First-principles data

TlLaS2 (R-3m, #166), element: Tl by r2SCAN+rVV10, harmonic -> frequency ω of the softest q = 0 optical phonon (r2SCAN with a dispersion correction, imaginary values given as negative) 45 cm^-1, highest q = 0 phonon frequency from the analytic part of the r2SCAN dynamical matrix 246 cm^-1, lowest r2SCAN phonon frequency at zone-boundary points q = G/2 (negative if imaginary) 31 cm^-1, wavenumber of the largest imaginary mode at the r²SCAN level (written as negative, 0 if absent) 0 cm^-1, highest lattice vibrational frequency from the r2SCAN meta-GGA 277 cm^-1, r²SCAN mean phonon frequency 133 cm^-1